r²SCAN+U run on Fe3Sb(PO4)4 in Pm finished: distance to the convex hull = 76 meV/atom, electronic density of states at the Fermi level N(EF) = 0.11 per eV per atom, bare electronic specific heat coefficient γ = 6.2 mJ/(mol K²), volumetric mass density = 3.84 g/cc, E_form (SOC) = -2.101 eV atom⁻¹
r²SCAN+rVV10 run on Ni2CoTe3 in P2_1/m finished: distance to the convex hull = 88 meV/atom, energy of cohesion = 3.83 eV atom⁻¹, electronic density of states at the Fermi level N(EF) = 0.50 per eV per atom, bare electronic specific heat coefficient γ = 7.02 mJ/(mol K²), volumetric mass density = 7.44 g/cc, E_form (SOC) = -0.106 eV atom⁻¹
DFT (r2SCAN) run on ordered W0.5Mo0.5 in Fd-3m finished: specific heat capacity at room temperature = 0.170 J/(g K), electronic part of the specific heat = 0.3 J/(mol K)
DFT (r2SCAN) run on Fe5IrSi2 in P-4m2 finished: distance to the convex hull = 11 meV/atom, energy of cohesion = 5.27 eV atom⁻¹, electronic density of states at the Fermi level N(EF) = 0.62 per eV per atom, bare electronic specific heat coefficient γ = 11.76 mJ/(mol K²), volumetric mass density = 9.40 g/cc, E_form (SOC) = -0.294 eV atom⁻¹